Simulation summary

Crystal  Symmetry  Method  Result
ZnCaSrP2  Cmc21  r2SCAN  Kurtz–Perry effective second-harmonic generation coefficient d_KP 3.88 pm/V; maximum SHG coefficient d for parallel pump and harmonic polarizations 6.30 pm/V; Miller δ 0.010 pm/V
HgCd3S4  P-43m  r2SCAN  Kurtz–Perry effective second-harmonic generation coefficient d_KP 23.4 pm/V; maximum SHG coefficient d for parallel pump and harmonic polarizations 32.0 pm/V; refractive index 2.501; Miller δ 0.162 pm/V